Calculated properties

r2SCAN + spin-orbit coupling gives conduction electrons in ScGe2TaO8 (I-4m2, #119) a Seebeck coefficient (1e+18 cm⁻³ doping, 300 K) of -645 μV/K, a Seebeck coefficient (1e+19 cm⁻³ doping, 300 K) of -447 μV/K, a Seebeck coefficient (1e+20 cm⁻³ doping, 300 K) of -255 μV/K and a Seebeck coefficient (1e+21 cm⁻³ doping, 300 K) of -102 μV/K.
r2SCAN + spin-orbit coupling predicts that p-type conduction in Cu2WO4 (P-1, #2) (remark: The undoped crystal's own electrons and holes change the coefficient by 10 μV/K or more up to 10¹⁹ per cm³ at 900 K, and the second set's often at heavier doping and lower temperature too. Those values, of which some even have their sign reversed, hang on the gap, and on giving electrons and holes the same relaxation time. r2SCAN usually makes a gap too narrow. HSE06 gives these bands a gap of 2.29 eV; The holes are so heavy that they may hop rather than move in bands, which the calculation assumes) has a Seebeck coefficient (1e+18 cm⁻³ doping, 300 K) of 724 μV/K, a Seebeck coefficient (1e+19 cm⁻³ doping, 300 K) of 526 μV/K, a Seebeck coefficient (1e+20 cm⁻³ doping, 300 K) of 328 μV/K and a Seebeck coefficient (1e+21 cm⁻³ doping, 300 K) of 130 μV/K.
r2SCAN + spin-orbit coupling gives conduction electrons in K2PdBr4 (P4/mmm, #123) a Seebeck coefficient (1e+18 cm⁻³ doping, 300 K) of -522 μV/K, a Seebeck coefficient (1e+19 cm⁻³ doping, 300 K) of -326 μV/K, a Seebeck coefficient (1e+20 cm⁻³ doping, 300 K) of -148 μV/K and a Seebeck coefficient (1e+21 cm⁻³ doping, 300 K) of -40 μV/K.
HSE06 + spin-orbit coupling gives conduction electrons in AlVO4 (C2/m, #12) a Seebeck coefficient (1e+18 cm⁻³ doping, 300 K) of -807 μV/K, a Seebeck coefficient (1e+19 cm⁻³ doping, 300 K) of -609 μV/K, a Seebeck coefficient (1e+20 cm⁻³ doping, 300 K) of -411 μV/K and a Seebeck coefficient (1e+21 cm⁻³ doping, 300 K) of -216 μV/K.
r2SCAN + spin-orbit coupling gives conduction electrons in LaAgTeS (R-3m, #166) a Seebeck coefficient (1e+18 cm⁻³ doping, 300 K) of -599 μV/K, a Seebeck coefficient (1e+19 cm⁻³ doping, 300 K) of -401 μV/K, a Seebeck coefficient (1e+20 cm⁻³ doping, 300 K) of -204 μV/K and a Seebeck coefficient (1e+21 cm⁻³ doping, 300 K) of -51 μV/K.
HSE06 + spin-orbit coupling predicts that conduction electrons in CaBe2As2 (P-3m1, #164) has a Seebeck coefficient (1e+18 cm⁻³ doping, 300 K) of -597 μV/K, a Seebeck coefficient (1e+19 cm⁻³ doping, 300 K) of -399 μV/K, a Seebeck coefficient (1e+20 cm⁻³ doping, 300 K) of -206 μV/K and a Seebeck coefficient (1e+21 cm⁻³ doping, 300 K) of -52 μV/K.
r2SCAN + spin-orbit coupling predicts that conduction electrons in Sc2WO6 (P4_2/mnm, #136) has a Seebeck coefficient (1e+18 cm⁻³ doping, 300 K) of -663 μV/K, a Seebeck coefficient (1e+19 cm⁻³ doping, 300 K) of -465 μV/K, a Seebeck coefficient (1e+20 cm⁻³ doping, 300 K) of -269 μV/K and a Seebeck coefficient (1e+21 cm⁻³ doping, 300 K) of -89 μV/K.
HSE06 + spin-orbit coupling gives p-type conduction in ordered CdTe0.2S0.8 (I-4m2, #119) a Seebeck coefficient (1e+18 cm⁻³ doping, 300 K) of 482 μV/K, a Seebeck coefficient (1e+19 cm⁻³ doping, 300 K) of 290 μV/K, a Seebeck coefficient (1e+20 cm⁻³ doping, 300 K) of 160 μV/K and a Seebeck coefficient (1e+21 cm⁻³ doping, 300 K) of 65 μV/K.
r2SCAN + spin-orbit coupling gives conduction electrons in CaCu2F8 (I422, #97) a Seebeck coefficient (1e+18 cm⁻³ doping, 300 K) of -734 μV/K, a Seebeck coefficient (1e+19 cm⁻³ doping, 300 K) of -536 μV/K, a Seebeck coefficient (1e+20 cm⁻³ doping, 300 K) of -339 μV/K and a Seebeck coefficient (1e+21 cm⁻³ doping, 300 K) of -152 μV/K.
r2SCAN + spin-orbit coupling gives conduction electrons in GaMoO4F (P4/nmm, #129) a Seebeck coefficient (1e+18 cm⁻³ doping, 300 K) of -635 μV/K, a Seebeck coefficient (1e+19 cm⁻³ doping, 300 K) of -437 μV/K, a Seebeck coefficient (1e+20 cm⁻³ doping, 300 K) of -243 μV/K and a Seebeck coefficient (1e+21 cm⁻³ doping, 300 K) of -80 μV/K.
r2SCAN + spin-orbit coupling gives p-type conduction in BiNb3O9 (P2_1/m, #11) a Seebeck coefficient (1e+18 cm⁻³ doping, 300 K) of 658 μV/K, a Seebeck coefficient (1e+19 cm⁻³ doping, 300 K) of 460 μV/K, a Seebeck coefficient (1e+20 cm⁻³ doping, 300 K) of 265 μV/K and a Seebeck coefficient (1e+21 cm⁻³ doping, 300 K) of 92 μV/K.
HSE06 + spin-orbit coupling gives conduction electrons in hexagonal ZnSe a Seebeck coefficient (1e+18 cm⁻³ doping, 300 K) of -242 μV/K, a Seebeck coefficient (1e+19 cm⁻³ doping, 300 K) of -86 μV/K and a Seebeck coefficient (1e+20 cm⁻³ doping, 300 K) of -22 μV/K.
r2SCAN + spin-orbit coupling predicts that holes in K2NaGaAs2 (Ibam) has a Seebeck coefficient (1e+18 cm⁻³ doping, 300 K) of 600 μV/K, a Seebeck coefficient (1e+19 cm⁻³ doping, 300 K) of 403 μV/K, a Seebeck coefficient (1e+20 cm⁻³ doping, 300 K) of 218 μV/K and a Seebeck coefficient (1e+21 cm⁻³ doping, 300 K) of 81 μV/K.
HSE06 + spin-orbit coupling predicts that holes in BaAl2Te4 (P4/nbm) has a Seebeck coefficient (1e+18 cm⁻³ doping, 300 K) of 472 μV/K, a Seebeck coefficient (1e+19 cm⁻³ doping, 300 K) of 284 μV/K and a Seebeck coefficient (1e+20 cm⁻³ doping, 300 K) of 142 μV/K.
r2SCAN + spin-orbit coupling gives holes in BaCaAlF7 (P2/c) (remark: The holes are so heavy that they may hop rather than move in bands, which the calculation assumes) a Seebeck coefficient (1e+18 cm⁻³ doping, 300 K) of 749 μV/K, a Seebeck coefficient (1e+19 cm⁻³ doping, 300 K) of 550 μV/K, a Seebeck coefficient (1e+20 cm⁻³ doping, 300 K) of 351 μV/K and a Seebeck coefficient (1e+21 cm⁻³ doping, 300 K) of 145 μV/K.
HSE06 + spin-orbit coupling predicts that conduction electrons in Cs2P3 (Fmmm, #69) has a Seebeck coefficient (1e+18 cm⁻³ doping, 300 K) of -532 μV/K, a Seebeck coefficient (1e+19 cm⁻³ doping, 300 K) of -337 μV/K, a Seebeck coefficient (1e+20 cm⁻³ doping, 300 K) of -166 μV/K and a Seebeck coefficient (1e+21 cm⁻³ doping, 300 K) of -51 μV/K.
HSE06 + spin-orbit coupling predicts that p-type conduction in ordered AgInTe1.5Se0.5 (C2, #5) has a Seebeck coefficient (1e+18 cm⁻³ doping, 300 K) of 419 μV/K, a Seebeck coefficient (1e+19 cm⁻³ doping, 300 K) of 241 μV/K, a Seebeck coefficient (1e+20 cm⁻³ doping, 300 K) of 106 μV/K and a Seebeck coefficient (1e+21 cm⁻³ doping, 300 K) of 32 μV/K.
HSE06 + spin-orbit coupling gives p-type conduction in AgCd2AlTe4 (I-42m, #121) a Seebeck coefficient (1e+18 cm⁻³ doping, 300 K) of 464 μV/K, a Seebeck coefficient (1e+19 cm⁻³ doping, 300 K) of 276 μV/K, a Seebeck coefficient (1e+20 cm⁻³ doping, 300 K) of 120 μV/K and a Seebeck coefficient (1e+21 cm⁻³ doping, 300 K) of 36 μV/K.
r2SCAN + spin-orbit coupling gives p-type conduction in zinc-blende MgTe a Seebeck coefficient (1e+18 cm⁻³ doping, 300 K) of 553 μV/K, a Seebeck coefficient (1e+19 cm⁻³ doping, 300 K) of 356 μV/K, a Seebeck coefficient (1e+20 cm⁻³ doping, 300 K) of 172 μV/K and a Seebeck coefficient (1e+21 cm⁻³ doping, 300 K) of 55 μV/K.
r2SCAN + spin-orbit coupling predicts that electrons in Cd2B2O5 (P-1) has a Seebeck coefficient (1e+18 cm⁻³ doping, 300 K) of -387 μV/K, a Seebeck coefficient (1e+19 cm⁻³ doping, 300 K) of -198 μV/K and a Seebeck coefficient (1e+20 cm⁻³ doping, 300 K) of -61 μV/K.
HSE06 + spin-orbit coupling predicts that conduction electrons in triclinic RhBi2 has a Seebeck coefficient (1e+18 cm⁻³ doping, 300 K) of 6 μV/K, a Seebeck coefficient (1e+19 cm⁻³ doping, 300 K) of 5 μV/K, a Seebeck coefficient (1e+20 cm⁻³ doping, 300 K) of 1 μV/K and a Seebeck coefficient (1e+21 cm⁻³ doping, 300 K) of -23 μV/K.
HSE06 + spin-orbit coupling gives p-type conduction in P-Cu2WS4 a Seebeck coefficient (1e+18 cm⁻³ doping, 300 K) of 585 μV/K, a Seebeck coefficient (1e+19 cm⁻³ doping, 300 K) of 389 μV/K, a Seebeck coefficient (1e+20 cm⁻³ doping, 300 K) of 208 μV/K and a Seebeck coefficient (1e+21 cm⁻³ doping, 300 K) of 88 μV/K.
HSE06 + spin-orbit coupling predicts that p-type conduction in ordered Cd0.75Zn0.25O (Pmn2_1, #31) has a Seebeck coefficient (1e+18 cm⁻³ doping, 300 K) of 615 μV/K, a Seebeck coefficient (1e+19 cm⁻³ doping, 300 K) of 418 μV/K, a Seebeck coefficient (1e+20 cm⁻³ doping, 300 K) of 230 μV/K and a Seebeck coefficient (1e+21 cm⁻³ doping, 300 K) of 87 μV/K.
r2SCAN + spin-orbit coupling predicts that conduction electrons in α-Bi2Mo3O12 has a Seebeck coefficient (1e+18 cm⁻³ doping, 300 K) of -632 μV/K, a Seebeck coefficient (1e+19 cm⁻³ doping, 300 K) of -435 μV/K, a Seebeck coefficient (1e+20 cm⁻³ doping, 300 K) of -242 μV/K and a Seebeck coefficient (1e+21 cm⁻³ doping, 300 K) of -78 μV/K.
HSE06 + spin-orbit coupling predicts that conduction electrons in CaAl2As2O7 (R32, #155) has a Seebeck coefficient (1e+18 cm⁻³ doping, 300 K) of -645 μV/K, a Seebeck coefficient (1e+19 cm⁻³ doping, 300 K) of -447 μV/K, a Seebeck coefficient (1e+20 cm⁻³ doping, 300 K) of -249 μV/K and a Seebeck coefficient (1e+21 cm⁻³ doping, 300 K) of -66 μV/K.
HSE06 + spin-orbit coupling gives p-type conduction in kesterite Cu2ZnGeTe4 a Seebeck coefficient (1e+18 cm⁻³ doping, 300 K) of 415 μV/K, a Seebeck coefficient (1e+19 cm⁻³ doping, 300 K) of 224 μV/K, a Seebeck coefficient (1e+20 cm⁻³ doping, 300 K) of 80 μV/K and a Seebeck coefficient (1e+21 cm⁻³ doping, 300 K) of 27 μV/K.
r2SCAN + spin-orbit coupling predicts that p-type conduction in ordered Sc2Se0.5S2.5 (C2/m, #12) (remark: The undoped crystal's own electrons and holes change the coefficient by 10 μV/K or more up to 10¹⁹ per cm³ at 600 K and up to 10²⁰ at 900 K, and the second set's often at heavier doping and lower temperature too. Those values, of which some even have their sign reversed, hang on the gap, and on giving electrons and holes the same relaxation time. r2SCAN usually makes a gap too narrow. HSE06 gives these bands a gap of 0.95 eV) has a Seebeck coefficient (1e+18 cm⁻³ doping, 300 K) of 534 μV/K, a Seebeck coefficient (1e+19 cm⁻³ doping, 300 K) of 342 μV/K, a Seebeck coefficient (1e+20 cm⁻³ doping, 300 K) of 176 μV/K and a Seebeck coefficient (1e+21 cm⁻³ doping, 300 K) of 58 μV/K.
r2SCAN + spin-orbit coupling predicts that p-type conduction in ordered Ga0.75Al0.25N (P-43m, #215) has a Seebeck coefficient (1e+18 cm⁻³ doping, 300 K) of 676 μV/K, a Seebeck coefficient (1e+19 cm⁻³ doping, 300 K) of 478 μV/K, a Seebeck coefficient (1e+20 cm⁻³ doping, 300 K) of 282 μV/K and a Seebeck coefficient (1e+21 cm⁻³ doping, 300 K) of 105 μV/K.
r2SCAN + spin-orbit coupling predicts that p-type conduction in BiInS2 (R-3m, #166) (remark: The undoped crystal's own electrons and holes change the coefficient by 10 μV/K or more up to 10²¹ per cm³ at 300 K, up to 10²¹ at 600 K and up to 10²¹ at 900 K, and the second set's often at heavier doping and lower temperature too. Those values, of which some even have their sign reversed, hang on the overlap, and on giving electrons and holes the same relaxation time. r2SCAN can close a real gap. HSE06 gives these bands no gap) has a Seebeck coefficient (1e+20 cm⁻³ doping, 300 K) of -2 μV/K and a Seebeck coefficient (1e+21 cm⁻³ doping, 300 K) of -2 μV/K.
r2SCAN + spin-orbit coupling gives p-type conduction in ordered Mg0.5Hg0.5S (Cm, #8) a Seebeck coefficient (1e+18 cm⁻³ doping, 300 K) of 543 μV/K, a Seebeck coefficient (1e+19 cm⁻³ doping, 300 K) of 346 μV/K, a Seebeck coefficient (1e+20 cm⁻³ doping, 300 K) of 166 μV/K and a Seebeck coefficient (1e+21 cm⁻³ doping, 300 K) of 70 μV/K.
r2SCAN + spin-orbit coupling predicts that p-type conduction in Bi2ZnO4 (C2/m, #12) has a Seebeck coefficient (1e+18 cm⁻³ doping, 300 K) of 503 μV/K, a Seebeck coefficient (1e+19 cm⁻³ doping, 300 K) of 307 μV/K, a Seebeck coefficient (1e+20 cm⁻³ doping, 300 K) of 133 μV/K and a Seebeck coefficient (1e+21 cm⁻³ doping, 300 K) of 52 μV/K.
r2SCAN + spin-orbit coupling predicts that p-type conduction in 2H-MoSe2 (P6_3/mmc, #194) (remark: The undoped crystal's own electrons and holes change the coefficient by 10 μV/K or more up to 10¹⁸ per cm³ at 900 K, and the second set's often at heavier doping and lower temperature too. Those values hang on the gap, and on giving electrons and holes the same relaxation time. r2SCAN usually makes a gap too narrow. HSE06 gives these bands a gap of 1.37 eV) has a Seebeck coefficient (1e+18 cm⁻³ doping, 300 K) of 479 μV/K, a Seebeck coefficient (1e+19 cm⁻³ doping, 300 K) of 284 μV/K, a Seebeck coefficient (1e+20 cm⁻³ doping, 300 K) of 120 μV/K and a Seebeck coefficient (1e+21 cm⁻³ doping, 300 K) of 44 μV/K.